Calculated properties

Al1 Cr1 Ga2 Rh4 in P4/mmm, no. 123; SevenNet-l3i5 (machine-learned potential); unit cell volume 111.4 Å³; number of formula units Z 1